DFT results

Within r2SCAN, As1 In4 S3 (I4/mmm) is found to have a net magnetic moment of 0.00 μB/atom. Cu1 Fe1 Pt3 (C2/c) was studied in r2SCAN, where its net magnetic moment equals 0.82 μB/atom. Mn1 Pd4 Sb1 (C2/m) was studied in r2SCAN, where its net magnetic moment equals 0.00 μB/atom. Cu1 Lu1 S1 Se1 (P3m1) was studied in PBEsol, where its net magnetic moment equals 0.00 μB/atom.